Calculated properties

Q: What does r²SCAN+rVV10 give for antiperovskite NSbSr3?
A: The hull distance is 0.0 meV/atom, the cohesive energy E_c is 3.85 eV per atom, the calculated density is 4.81 g/cc and the E_form (SOC) is -1.170 eV per atom.

Q: What does r2SCAN give for O6PdSr3Zn (R-3c)?
A: The hull distance is 0.0 meV/atom, the cohesive energy E_c is 4.75 eV per atom and the calculated density is 5.95 g/cc.

Task: estimate the r2SCAN result for AuAsOSe (P21).
Answer: hull distance 90 meV/atom, cohesive energy E_c 3.43 eV per atom, calculated density 6.50 g/cc and E_form (SOC) -0.501 eV per atom

Q: What does r2SCAN give for Ag2O8Se2U (P21/c)?
A: The hull distance is 0.0 meV/atom, the cohesive energy E_c is 4.45 eV per atom, the calculated density is 6.01 g/cc and the E_form (SOC) is -1.457 eV per atom.

Task: estimate the r²SCAN+rVV10 result for Cl6CsTlZr (P-31c).
Answer: hull distance 86 meV/atom, cohesive energy E_c 3.91 eV per atom, calculated density 3.35 g/cc and E_form (SOC) -2.006 eV per atom

Task: estimate the r²SCAN+rVV10 result for Cl9K3Sb2 (P-3m1).
Answer: hull distance 55 meV/atom, cohesive energy E_c 3.03 eV per atom, calculated density 2.68 g/cc and E_form (SOC) -1.585 eV per atom

Q: What does r²SCAN+U give for Cs3Hg2NiF9 (P-3m1)?
A: The hull distance is 5 meV/atom, the calculated density is 6.53 g/cc and the E_form (SOC) is -2.343 eV per atom.

Q: What does r2SCAN give for terbium phosphate (P21/c) (remark: 4f levels left out)?
A: The hull distance is 29 meV/atom and the calculated density is 6.16 g/cc.

Task: estimate the r²SCAN+rVV10 result for MnPa2S6Tl2 (C2/m).
Answer: hull distance 79 meV/atom, cohesive energy E_c 4.98 eV per atom, calculated density 6.11 g/cc and E_form (SOC) -1.281 eV per atom

Q: What does r²SCAN+rVV10 give for Bi2PuTe6Tl3 (C2/m)?
A: The hull distance is 7 meV/atom, the cohesive energy E_c is 3.14 eV per atom, the calculated density is 8.05 g/cc and the E_form (SOC) is -0.493 eV per atom.

Q: What does r2SCAN give for B2CdCu2O6 (P21/c)?
A: The hull distance is 31 meV/atom, the cohesive energy E_c is 5.17 eV per atom and the calculated density is 4.88 g/cc.

Q: What does r2SCAN give for indium niobate (Cmmm)?
A: The hull distance is 55 meV/atom, the cohesive energy E_c is 5.82 eV per atom and the calculated density is 6.09 g/cc.

Task: estimate the r²SCAN+U result for As2Cu2O10U (C2/m).
Answer: hull distance 0.0 meV/atom, calculated density 5.31 g/cc and E_form (SOC) -1.810 eV per atom

Q: What does r²SCAN+rVV10 give for Ba8I4N3P (R-3m)?
A: The hull distance is 38 meV/atom, the cohesive energy E_c is 3.97 eV per atom, the calculated density is 5.21 g/cc and the E_form (SOC) is -1.367 eV per atom.

Q: What does r2SCAN give for SrNpO3 (Imma)?
A: The hull distance is 20 meV/atom, the cohesive energy E_c is 6.35 eV per atom, the calculated density is 7.72 g/cc and the E_form (SOC) is -3.415 eV per atom.

Q: What does r²SCAN+rVV10 give for K2MnRbS4 (I-42m)?
A: The hull distance is 144 meV/atom, the cohesive energy E_c is 3.33 eV per atom and the calculated density is 2.36 g/cc.

Task: estimate the r²SCAN+U result for Cu2FeF6 (P21/c).
Answer: hull distance 54 meV/atom and calculated density 4.48 g/cc

Q: What does r2SCAN give for CrCu2S4Si (I-42m)?
A: The hull distance is 63 meV/atom, the cohesive energy E_c is 4.09 eV per atom and the calculated density is 3.82 g/cc.

Task: estimate the r²SCAN+rVV10 result for C14H13Cl2NO2S (P-1).
Answer: hull distance 249 meV/atom, cohesive energy E_c 4.85 eV per atom and calculated density 1.60 g/cc

Task: estimate the r2SCAN result for MgO5SiSn (C2/c).
Answer: hull distance 89 meV/atom, cohesive energy E_c 5.51 eV per atom, calculated density 4.58 g/cc and E_form (SOC) -2.527 eV per atom

Q: What does r²SCAN+U+rVV10 give for Cl7PoTi3 (P3m1)?
A: The hull distance is 65 meV/atom, the calculated density is 3.44 g/cc and the E_form (SOC) is -1.641 eV per atom.

Task: estimate the r²SCAN+rVV10 result for AlInSeTe3Zn (P1).
Answer: hull distance 32 meV/atom, cohesive energy E_c 3.20 eV per atom, calculated density 5.26 g/cc and E_form (SOC) -0.580 eV per atom

Q: What does r²SCAN+rVV10 give for C4F9KO3S (P-1)?
A: The hull distance is 148 meV/atom, the cohesive energy E_c is 4.51 eV per atom and the calculated density is 2.51 g/cc.

Q: What does r²SCAN+rVV10 give for BaCl8Li2Tc (P-1)?
A: The hull distance is 72 meV/atom, the cohesive energy E_c is 3.74 eV per atom and the calculated density is 2.97 g/cc.